DFT results

Compound  Symmetry  Functional  Result
CaLa3Rh4O12  Pm  DFT-r2SCAN  mean Bader basin volume V_Bader of Ca 11.5 Å3; mean Bader basin volume V_Bader of La 16.9 Å3; mean Bader basin volume V_Bader of Rh 11.5 Å3; mean Bader basin volume V_Bader of O 11.4 Å3
MnFe2AlC  C2/m  DFT-r2SCAN  mean Bader basin volume V_Bader of Mn 12.1 Å3; mean Bader basin volume V_Bader of Fe 12.4 Å3; mean Bader basin volume V_Bader of Al 11.3 Å3; mean Bader basin volume V_Bader of C 9.3 Å3
MoRh4Pt2  P1  DFT-r2SCAN  mean Bader basin volume V_Bader of Mo 12.1 Å3; mean Bader basin volume V_Bader of Rh 14.0 Å3; mean Bader basin volume V_Bader of Pt 16.2 Å3
RbCu4S3  P4/mmm  DFT-r2SCAN  mean Bader basin volume V_Bader of Rb 25.5 Å3; mean Bader basin volume V_Bader of Cu 12.5 Å3; mean Bader basin volume V_Bader of S 22.7 Å3
SrLaMnN4  P2_1/m  DFT-r2SCAN  mean Bader basin volume V_Bader of Sr 18.0 Å3; mean Bader basin volume V_Bader of La 18.7 Å3; mean Bader basin volume V_Bader of Mn 7.4 Å3; mean Bader basin volume V_Bader of N 16.4 Å3
SrPt5Ga3  Cmcm  DFT-r2SCAN  mean Bader basin volume V_Bader of Sr 19.7 Å3; mean Bader basin volume V_Bader of Pt 21.6 Å3; mean Bader basin volume V_Bader of Ga 13.0 Å3
Ba3SrS  Pm-3m  r2SCAN+rVV10  mean Bader basin volume V_Bader of Ba 45.2 Å3; mean Bader basin volume V_Bader of Sr 82.7 Å3; mean Bader basin volume V_Bader of S 37.2 Å3
As2S3  Pnma  r2SCAN+rVV10  mean Bader basin volume V_Bader of As 17.9 Å3; mean Bader basin volume V_Bader of S 24.8 Å3
Pd7AuP2  I4/mmm  DFT-r2SCAN  mean Bader basin volume V_Bader of Pd 15.7 Å3; mean Bader basin volume V_Bader of Au 18.0 Å3; mean Bader basin volume V_Bader of P 12.6 Å3
C8H20AgBiI5N  P-1  r2SCAN+rVV10  mean Bader basin volume V_Bader of Ag 23.6 Å3; mean Bader basin volume V_Bader of Bi 24.9 Å3; mean Bader basin volume V_Bader of C 8.8 Å3; mean Bader basin volume V_Bader of N 7.2 Å3; mean Bader basin volume V_Bader of H 6.4 Å3; mean Bader basin volume V_Bader of I 48.9 Å3
PbPaWO6  P-31c  DFT-r2SCAN  mean Bader basin volume V_Bader of Pb 22.6 Å3; mean Bader basin volume V_Bader of Pa 16.7 Å3; mean Bader basin volume V_Bader of W 9.9 Å3; mean Bader basin volume V_Bader of O 15.3 Å3
Ba2Mg3Ag2  C2/m  DFT-r2SCAN  mean Bader basin volume V_Bader of Ba 33.2 Å3; mean Bader basin volume V_Bader of Mg 17.9 Å3; mean Bader basin volume V_Bader of Ag 45.0 Å3
ZrTi2In5  I4/mmm  DFT-r2SCAN  mean Bader basin volume V_Bader of Zr 17.5 Å3; mean Bader basin volume V_Bader of Ti 14.0 Å3; mean Bader basin volume V_Bader of In 23.8 Å3
Cs4MnCl6  Cc  r2SCAN+U+rVV10  mean Bader basin volume V_Bader of Cs 38.5 Å3; mean Bader basin volume V_Bader of Mn 13.3 Å3; mean Bader basin volume V_Bader of Cl 36.2 Å3
SrCa2MnCl8  P2/m  r2SCAN+U+rVV10  mean Bader basin volume V_Bader of Sr 18.8 Å3; mean Bader basin volume V_Bader of Ca 13.2 Å3; mean Bader basin volume V_Bader of Mn 11.6 Å3; mean Bader basin volume V_Bader of Cl 33.1 Å3
Pt(NH3)2(OH)Cl·H2O  P2_1/c  r2SCAN+rVV10  mean Bader basin volume V_Bader of N 14.0 Å3; mean Bader basin volume V_Bader of H 2.8 Å3; mean Bader basin volume V_Bader of Pt 20.9 Å3; mean Bader basin volume V_Bader of O 17.3 Å3; mean Bader basin volume V_Bader of Cl 31.1 Å3
MgAu2Sn  Pm  DFT-r2SCAN  mean Bader basin volume V_Bader of Mg 6.5 Å3; mean Bader basin volume V_Bader of Au 27.0 Å3; mean Bader basin volume V_Bader of Sn 20.2 Å3
Sc2Zn2Al  P4/mbm  DFT-r2SCAN  mean Bader basin volume V_Bader of Sc 12.3 Å3; mean Bader basin volume V_Bader of Zn 23.5 Å3; mean Bader basin volume V_Bader of Al 20.2 Å3
K3Sm2ErS6  C2/m  r2SCAN+rVV10  mean Bader basin volume V_Bader of K 20.7 Å3; mean Bader basin volume V_Bader of Sm 17.8 Å3; mean Bader basin volume V_Bader of Er 15.0 Å3; mean Bader basin volume V_Bader of S 33.3 Å3
SbAs3  Pmmn  DFT-r2SCAN  mean Bader basin volume V_Bader of Sb 26.3 Å3; mean Bader basin volume V_Bader of As 23.8 Å3
C49 zirconium disilicide  -  DFT-r2SCAN  mean Bader basin volume V_Bader of Zr 13.7 Å3; mean Bader basin volume V_Bader of Si 18.3 Å3
MgPd8Sb2  Immm  DFT-r2SCAN  mean Bader basin volume V_Bader of Mg 5.5 Å3; mean Bader basin volume V_Bader of Pd 17.8 Å3; mean Bader basin volume V_Bader of Sb 17.1 Å3
Rb2NiBr2Cl4  I4/mmm  r2SCAN+U+rVV10  mean Bader basin volume V_Bader of Rb 25.9 Å3; mean Bader basin volume V_Bader of Ni 8.8 Å3; mean Bader basin volume V_Bader of Br 32.6 Å3; mean Bader basin volume V_Bader of Cl 28.1 Å3
Y3RhAl3Sn2  P-62m  DFT-r2SCAN  mean Bader basin volume V_Bader of Y 16.4 Å3; mean Bader basin volume V_Bader of Rh 32.4 Å3; mean Bader basin volume V_Bader of Al 14.3 Å3; mean Bader basin volume V_Bader of Sn 35.7 Å3